{"formula": "BaY2MgO5", "sg": "Immm", "xc": "r2SCAN", "rms displacement along one axis at 0 K (Ba) [Å]": 0.038, "rms displacement along one axis at 0 K (Y) [Å]": 0.034, "rms displacement along one axis at 0 K (Mg) [Å]": 0.050, "rms displacement along one axis at 0 K (O) [Å]": 0.059}
{"formula": "BaSr2O3", "sg": "P-3m1", "xc": "r2SCAN", "rms displacement along one axis at 0 K (Ba) [Å]": 0.037, "rms displacement along one axis at 0 K (Sr) [Å]": 0.040, "rms displacement along one axis at 0 K (O) [Å]": 0.065}
{"formula": "ZrTi3N", "sg": "Pm-3m", "xc": "r2SCAN", "rms displacement along one axis at 0 K (Zr) [Å]": 0.036, "rms displacement along one axis at 0 K (Ti) [Å]": 0.044, "rms displacement along one axis at 0 K (N) [Å]": 0.053}
{"formula": "Y2Te5O13", "sg": "P-1", "xc": "r2SCAN+rVV10", "rms displacement along one axis at 0 K (Y) [Å]": 0.037, "rms displacement along one axis at 0 K (Te) [Å]": 0.034, "rms displacement along one axis at 0 K (O) [Å]": 0.062}
{"formula": "MnSiN2", "sg": "Pna21", "xc": "r2SCAN", "rms displacement along one axis at 0 K (Mn) [Å]": 0.042, "rms displacement along one axis at 0 K (Si) [Å]": 0.039, "rms displacement along one axis at 0 K (N) [Å]": 0.050}
{"formula": "KSrAsO4·8H2O", "sg": "I41md", "xc": "r2SCAN", "rms displacement along one axis at 0 K (K) [Å]": 0.062, "rms displacement along one axis at 0 K (Sr) [Å]": 0.046, "rms displacement along one axis at 0 K (H) [Å]": 0.137, "rms displacement along one axis at 0 K (As) [Å]": 0.040, "rms displacement along one axis at 0 K (O) [Å]": 0.073}
{"formula": "MnGaAlSe4", "sg": "I-4", "xc": "r2SCAN+rVV10", "rms displacement along one axis at 0 K (Mn) [Å]": 0.051, "rms displacement along one axis at 0 K (Ga) [Å]": 0.045, "rms displacement along one axis at 0 K (Al) [Å]": 0.052, "rms displacement along one axis at 0 K (Se) [Å]": 0.045}
{"formula": "Nb3Al2C", "sg": "P4132", "xc": "r2SCAN", "rms displacement along one axis at 0 K (Nb) [Å]": 0.032, "rms displacement along one axis at 0 K (Al) [Å]": 0.048, "rms displacement along one axis at 0 K (C) [Å]": 0.052}
{"formula": "CaPd2Si2", "sg": "I4/mmm", "xc": "r2SCAN", "rms displacement along one axis at 0 K (Ca) [Å]": 0.050, "rms displacement along one axis at 0 K (Pd) [Å]": 0.038, "rms displacement along one axis at 0 K (Si) [Å]": 0.050}
{"formula": "BaMnBiF", "sg": "P4/nmm", "xc": "r2SCAN+rVV10", "rms displacement along one axis at 0 K (Ba) [Å]": 0.039, "rms displacement along one axis at 0 K (Mn) [Å]": 0.049, "rms displacement along one axis at 0 K (Bi) [Å]": 0.035, "rms displacement along one axis at 0 K (F) [Å]": 0.067}
{"formula": "Zr2N2Se", "sg": "P63/mmc", "xc": "r2SCAN", "rms displacement along one axis at 0 K (Zr) [Å]": 0.033, "rms displacement along one axis at 0 K (N) [Å]": 0.052, "rms displacement along one axis at 0 K (Se) [Å]": 0.038}
{"formula": "LuMoO4Cl", "sg": "P-1", "xc": "r2SCAN", "rms displacement along one axis at 0 K (Lu) [Å]": 0.032, "rms displacement along one axis at 0 K (Mo) [Å]": 0.034, "rms displacement along one axis at 0 K (O) [Å]": 0.064, "rms displacement along one axis at 0 K (Cl) [Å]": 0.059}
{"formula": "Ir3Si2", "sg": "P-3m1", "xc": "r2SCAN", "rms displacement along one axis at 0 K (Ir) [Å]": 0.027, "rms displacement along one axis at 0 K (Si) [Å]": 0.044}
{"formula": "CsBeCrSe3", "sg": "Cmcm", "xc": "r2SCAN+rVV10", "rms displacement along one axis at 0 K (Cs) [Å]": 0.047, "rms displacement along one axis at 0 K (Be) [Å]": 0.071, "rms displacement along one axis at 0 K (Cr) [Å]": 0.043, "rms displacement along one axis at 0 K (Se) [Å]": 0.042}
{"formula": "Na3Mg2UTe6", "sg": "C2/m", "xc": "r2SCAN+rVV10", "rms displacement along one axis at 0 K (Na) [Å]": 0.077, "rms displacement along one axis at 0 K (Mg) [Å]": 0.069, "rms displacement along one axis at 0 K (U) [Å]": 0.033, "rms displacement along one axis at 0 K (Te) [Å]": 0.042}
{"formula": "Ba2CaUO6", "sg": "P21/c", "xc": "r2SCAN", "rms displacement along one axis at 0 K (Ba) [Å]": 0.039, "rms displacement along one axis at 0 K (Ca) [Å]": 0.044, "rms displacement along one axis at 0 K (U) [Å]": 0.025, "rms displacement along one axis at 0 K (O) [Å]": 0.066}
{"formula": "AgInSnTe4", "sg": "I-4", "xc": "r2SCAN+rVV10", "rms displacement along one axis at 0 K (Ag) [Å]": 0.052, "rms displacement along one axis at 0 K (In) [Å]": 0.045, "rms displacement along one axis at 0 K (Sn) [Å]": 0.042, "rms displacement along one axis at 0 K (Te) [Å]": 0.043}
{"formula": "VCoB3", "sg": "Cmcm", "xc": "r2SCAN", "rms displacement along one axis at 0 K (V) [Å]": 0.034, "rms displacement along one axis at 0 K (Co) [Å]": 0.035, "rms displacement along one axis at 0 K (B) [Å]": 0.051}
{"formula": "strontium selenate", "sg": "Cmcm", "xc": "r2SCAN", "rms displacement along one axis at 0 K (Sr) [Å]": 0.042, "rms displacement along one axis at 0 K (Se) [Å]": 0.038, "rms displacement along one axis at 0 K (O) [Å]": 0.067}
{"formula": "tungsten dinitride", "sg": "Fd-3m", "xc": "r2SCAN", "rms displacement along one axis at 0 K (W) [Å]": 0.030, "rms displacement along one axis at 0 K (N) [Å]": 0.069}
{"formula": "Ta9NbO25", "sg": "I-4", "xc": "r2SCAN", "rms displacement along one axis at 0 K (Ta) [Å]": 0.027, "rms displacement along one axis at 0 K (Nb) [Å]": 0.035, "rms displacement along one axis at 0 K (O) [Å]": 0.059}
{"formula": "Sr2YFe3O8", "sg": "P4/mmm", "xc": "r2SCAN+U", "rms displacement along one axis at 0 K (Sr) [Å]": 0.041, "rms displacement along one axis at 0 K (Y) [Å]": 0.036, "rms displacement along one axis at 0 K (Fe) [Å]": 0.038, "rms displacement along one axis at 0 K (O) [Å]": 0.059}
{"formula": "Li2BaBe4O6", "sg": "P4/ncc", "xc": "r2SCAN", "rms displacement along one axis at 0 K (Li) [Å]": 0.081, "rms displacement along one axis at 0 K (Ba) [Å]": 0.036, "rms displacement along one axis at 0 K (Be) [Å]": 0.058, "rms displacement along one axis at 0 K (O) [Å]": 0.054}
{"formula": "MgGa2SnN4", "sg": "I-42m", "xc": "r2SCAN", "rms displacement along one axis at 0 K (Mg) [Å]": 0.048, "rms displacement along one axis at 0 K (Ga) [Å]": 0.036, "rms displacement along one axis at 0 K (Sn) [Å]": 0.031, "rms displacement along one axis at 0 K (N) [Å]": 0.050}
{"formula": "spinel cobalt rhodite", "xc": "r2SCAN+U", "rms displacement along one axis at 0 K (Co) [Å]": 0.040, "rms displacement along one axis at 0 K (Rh) [Å]": 0.029, "rms displacement along one axis at 0 K (O) [Å]": 0.050}
{"formula": "disodium hydrogen phosphate", "sg": "P21/c", "xc": "r2SCAN", "rms displacement along one axis at 0 K (Na) [Å]": 0.069, "rms displacement along one axis at 0 K (H) [Å]": 0.121, "rms displacement along one axis at 0 K (P) [Å]": 0.045, "rms displacement along one axis at 0 K (O) [Å]": 0.065}